1. tetragonal NPtTa₂V (space group P4/mmm): DFT (r2SCAN) DOS at E_F with SOC 0.54 per eV per atom, cohesive energy including spin-orbit coupling 6.78 eV atom⁻¹
2. trigonal AsGeLaO₆ (space group P312): DFT (r2SCAN) compression modulus 167 GPa
3. orthorhombic Al₅Ca₂Cu₅ (011) surface (space group Pmmm), outermost layer 2 Cu, subsurface CuAl₃ and, on the other side, outermost layer Ca₂Al₂, subsurface 2 Cu: DFT (r2SCAN) surface energy averaged over both terminations 1.21 J m⁻², mean surface stress (f_xx + f_yy)/2 (tension positive) 0.9 N/m
4. tetragonal Si₅Sn (space group I4̄m2), uniaxial strain ε = +3% along [001]: GFN1-xTB (tight binding) atomic volume 24 Å³ per atom
5. tetragonal La₆RhZn (space group I4/mmm): DFT (r2SCAN) volume scaling exponent of the magnetic moment 1.00, modulus of hydrostatic compression 37.4 GPa
6. cubic InPdRhZr (space group F4̄3m): DFT (r2SCAN) (remark: metallic, and in good metals electrons carry most of the heat) bulk modulus divided by modulus of rigidity 4.49, longitudinal wave velocity 4.66 km s⁻¹, transverse speed of sound 1.93 km s⁻¹, Debye velocity 2.18 km s⁻¹, Debye temperature θ_D 251 K, minimum lattice thermal conductivity κ_min 0.71 W/(m·K)
7. monoclinic Al₃Ga₂O₈ (space group C2/m): DFT-PBEsol atomic volume 10 Å³ per atom
8. rhombohedral CuGaSeTe (space group R3m): r2SCAN+rVV10 C11 84.8 GPa, C12 62.0 GPa, C13 37.3 GPa, C33 108 GPa, C44 23.6 GPa, C14 -7.2 GPa
9. tetragonal ordered BaAg₂Ga₁.₅Al₀.₅ (space group P4̄m2): DFT (r2SCAN) mean Bader charge on barium atoms 1.27 e, mean Bader charge on silver atoms -0.76 e, mean Bader charge on gallium atoms -0.08 e, mean Bader charge on aluminum atoms 0.73 e
10. monoclinic F₂O₄V₃ (space group P2₁): hybrid DFT (HSE06) highest V on-site moment magnitude within atom-centered spheres 1.49 μB
11. orthorhombic Ba₂BiSn₂ (space group Cmmm): r2SCAN+rVV10 reflectance at a wavelength of 450 nm 47 %, reflectance at a wavelength of 550 nm 44 %, reflectance at a wavelength of 633 nm 45 %, reflectance at a wavelength of 650 nm 45 %
12. orthorhombic MgRhSi (space group Pnma): r2SCAN+rVV10 compression modulus 141 GPa
13. RbTlBeBr4 (space group P21/m): hybrid DFT (HSE06) computed direct gap E_g^dir 5.24 eV, computed electronic band gap E_g with SOC included 4.72 eV, computed SOC-corrected minimum direct gap 4.78 eV
14. Y2Cu2Se (space group R-3m): DFT (r2SCAN) ε_2 at 3 eV excluding the intraband (Drude) term 6.9, ε_2 at 5 eV excluding the intraband (Drude) term 5.2
15. orthorhombic Co₅Ni₃ (space group Cmmm): DFT (r2SCAN) ΔE_f 0.0 eV atom⁻¹
16. tetragonal Ba₂IrRh₃Sn₄ (space group P4̄m2): DFT (r2SCAN) resistivity–mean free path product along the worst axis 81.4 ×10⁻¹⁶ Ω m²